According to r2SCAN+rVV10, the barium copper tin antimonide BaCuSnSb (Cmcm) has a Sn 5p orbital occupancy per atom of 3.2, an occupied Sn 5p band center relative to the Fermi level of -2.56 eV, a Sb 5s orbital occupancy per atom of 1.7, an occupied Sb 5s band center relative to the Fermi level of -9.51 eV, a Sb 5p orbital occupancy per atom of 4.0 and an occupied Sb 5p band center relative to the Fermi level of -2.87 eV.
According to r2SCAN, U$_{4}$As$_{3}$N$_{4}$ (Amm2) has an As 4p orbital occupancy per atom of 3.3, an occupied As 4p band center relative to the Fermi level of -2.87 eV, a N 2p orbital occupancy per atom of 3.6 and an occupied N 2p band center relative to the Fermi level of -3.95 eV.
According to r2SCAN, MgGe2Se3 (Immm) has a Ge 4s orbital occupancy per atom of 1.9, a band center ε_4s − E$_{VBM}$ of occupied Ge states of -7.39 eV, a Ge 4p orbital occupancy per atom of 1.9, a Se 4p orbital occupancy per atom of 4.7 and a band center ε_4p − E$_{VBM}$ of occupied Se states of -3.48 eV.
At the r2SCAN level, La(OH)$_{2}$I (P2$_{1}$/m) shows a H 1s orbital occupancy per atom of 0.3, a band center ε_1s − E$_{VBM}$ of occupied H states of -6.51 eV, an I 5p orbital occupancy per atom of 5.4 and a band center ε_5p − E$_{VBM}$ of occupied I states of -1.57 eV.
According to r2SCAN, Ba$_{4}$MgSb$_{3}$O$_{12}$ (Im$\bar{3}$m) has an O 2p orbital occupancy per atom of 5.1 and an occupied O 2p band center relative to the Fermi level of -4.90 eV.
According to r2SCAN, La$_{5}$O$_{4}$(TeO$_{3}$)$_{2}$Br$_{3}$ (C2/m) has a La 5d orbital occupancy per atom of 1.1, a band center ε_5d − E$_{VBM}$ of occupied La states of -1.86 eV, a La 4f orbital occupancy per atom of 0.2, a band center ε_4f − E$_{VBM}$ of occupied La states of -0.98 eV, a Te 5s orbital occupancy per atom of 1.3 and a band center ε_5s − E$_{VBM}$ of occupied Te states of -8.08 eV.
According to r2SCAN, intermetallic BaIr (P6$_{3}$/mmc) has a Ba 5p orbital occupancy per atom of 6.0, an occupied Ba 5p band center relative to the Fermi level of -13.51 eV, an Ir 5d orbital occupancy per atom of 8.3 and an occupied Ir 5d band center relative to the Fermi level of -2.26 eV.
At the r2SCAN level, Ag2MgF4 (I4/mmm) shows an Ag 4d orbital occupancy per atom of 10, a band center ε_4d − E$_{VBM}$ of occupied Ag states of -0.63 eV, a F 2p orbital occupancy per atom of 5.8 and a band center ε_2p − E$_{VBM}$ of occupied F states of -3.50 eV.
According to r2SCAN, the bismuth tantalum oxide BiTa$_{3}$O$_{9}$ (P2$_{1}$/m) has an O 2p orbital occupancy per atom of 4.9 and a band center ε_2p − E$_{VBM}$ of occupied O states of -2.56 eV.
At the r2SCAN level, the barium lead aluminum oxide BaPbAl$_{4}$O$_{8}$ (Imm2) shows an Al 3p orbital occupancy per atom of 0.7, a band center ε_3p − E$_{VBM}$ of occupied Al states of -3.53 eV, an O 2p orbital occupancy per atom of 5.2 and a band center ε_2p − E$_{VBM}$ of occupied O states of -2.37 eV.
At the r2SCAN level, intermetallic Ba$_{4}$Zn$_{3}$Ga$_{2}$ (C2/m) shows a Ga 4p orbital occupancy per atom of 3.3 and an occupied Ga 4p band center relative to the Fermi level of -2.03 eV.
At the r2SCAN level, intermetallic Ba$_{2}$InGa$_{3}$Sn$_{4}$ (P$\bar{4}$m2) shows a Ga 4s orbital occupancy per atom of 1.3, an occupied Ga 4s band center relative to the Fermi level of -6.36 eV, a Ga 4p orbital occupancy per atom of 2.2, an occupied Ga 4p band center relative to the Fermi level of -3.55 eV, a Sn 5s orbital occupancy per atom of 1.4 and an occupied Sn 5s band center relative to the Fermi level of -7.45 eV.
According to r2SCAN, Sm(SeO$_{3}$)Cl (Pnma) has a Sm 5d orbital occupancy per atom of 1.2, a band center ε_5d − E$_{VBM}$ of occupied Sm states of -2.57 eV, a Se 4p orbital occupancy per atom of 2.1, a band center ε_4p − E$_{VBM}$ of occupied Se states of -4.49 eV, a Cl 3p orbital occupancy per atom of 5.5 and a band center ε_3p − E$_{VBM}$ of occupied Cl states of -1.11 eV.
At the r2SCAN+rVV10 level, Am$_{4}$O$_{3}$Br$_{4}$ (Pmm2) shows an Am 6d orbital occupancy per atom of 1.2, an occupied Am 6d band center relative to the Fermi level of -4.54 eV, an Am 5f orbital occupancy per atom of 6.5, an occupied Am 5f band center relative to the Fermi level of -0.67 eV, an O 2p orbital occupancy per atom of 4.7 and an occupied O 2p band center relative to the Fermi level of -4.40 eV.
At the r2SCAN level, intermetallic LaNiPdAl$_{5}$ (Imm2) shows a Pd 4d orbital occupancy per atom of 9.3, an occupied Pd 4d band center relative to the Fermi level of -4.50 eV, an Al 3p orbital occupancy per atom of 2.2 and an occupied Al 3p band center relative to the Fermi level of -3.47 eV.
According to r2SCAN, CsVO(SO$_{4}$)$_{2}$ (P2$_{1}$/c) has an O 2p orbital occupancy per atom of 4.8 and a band center ε_2p − E$_{VBM}$ of occupied O states of -2.80 eV.
According to r2SCAN, V2CoIr2CuAl2 (P-4m2) has a Cu 3d orbital occupancy per atom of 9.7, an occupied Cu 3d band center relative to the Fermi level of -3.51 eV, an Al 3p orbital occupancy per atom of 2.6 and an occupied Al 3p band center relative to the Fermi level of -4.22 eV.
At the r2SCAN level, the vanadium oxide V$_{2}$O$_{5}$ (Pbam) shows a V 3d orbital occupancy per atom of 2.9, a band center ε_3d − E$_{VBM}$ of occupied V states of -3.56 eV, an O 2p orbital occupancy per atom of 4.7 and a band center ε_2p − E$_{VBM}$ of occupied O states of -2.57 eV.
According to r2SCAN, Ba2Pt6SbP (C2/m) has a Ba 5p orbital occupancy per atom of 6.0, an occupied Ba 5p band center relative to the Fermi level of -13.49 eV, a Pt 5d orbital occupancy per atom of 9.1, an occupied Pt 5d band center relative to the Fermi level of -3.24 eV, a Sb 5s orbital occupancy per atom of 1.6 and an occupied Sb 5s band center relative to the Fermi level of -10.72 eV.
At the r2SCAN level, intermetallic La$_{2}$GaAl$_{7}$ (P$\bar{4}$m2) shows a La 5d orbital occupancy per atom of 2.2, an occupied La 5d band center relative to the Fermi level of -2.57 eV, a La 4f orbital occupancy per atom of 0.2, an occupied La 4f band center relative to the Fermi level of -1.39 eV, a Ga 4s orbital occupancy per atom of 1.1 and an occupied Ga 4s band center relative to the Fermi level of -6.88 eV.
At the r2SCAN+U level, CoFeP$_{4}$O$_{12}$ (C2/c) shows a Co 3d orbital occupancy per atom of 7.2, a band center ε_3d − E$_{VBM}$ of occupied Co states of -3.41 eV, a Fe 3d orbital occupancy per atom of 6.1, a band center ε_3d − E$_{VBM}$ of occupied Fe states of -3.26 eV, a P 3p orbital occupancy per atom of 1.0 and a band center ε_3p − E$_{VBM}$ of occupied P states of -7.41 eV.
According to r2SCAN+U, Ce$_{2}$TeF$_{4}$ (R$\bar{3}$m) has a Te 5p orbital occupancy per atom of 4.6, a band center ε_5p − E$_{VBM}$ of occupied Te states of -1.62 eV, a F 2p orbital occupancy per atom of 5.5 and a band center ε_2p − E$_{VBM}$ of occupied F states of -6.02 eV.
At the r2SCAN+U+rVV10 level, the silver copper bromide AgCu$_{2}$Br$_{6}$ (C2/c) shows an Ag 4d orbital occupancy per atom of 9.5, an occupied Ag 4d band center relative to the Fermi level of -4.22 eV, a Cu 3d orbital occupancy per atom of 9.6, an occupied Cu 3d band center relative to the Fermi level of -2.73 eV, a Br 4p orbital occupancy per atom of 5.4 and an occupied Br 4p band center relative to the Fermi level of -2.38 eV.
According to r2SCAN, dugganite-type Pb$_{3}$Zn$_{3}$V$_{2}$TeO$_{14}$ has a Pb 6s orbital occupancy per atom of 1.9, a band center ε_6s − E$_{VBM}$ of occupied Pb states of -5.09 eV, a Pb 6p orbital occupancy per atom of 0.9, a band center ε_6p − E$_{VBM}$ of occupied Pb states of -2.65 eV, a Zn 3d orbital occupancy per atom of 9.9 and a band center ε_3d − E$_{VBM}$ of occupied Zn states of -4.03 eV.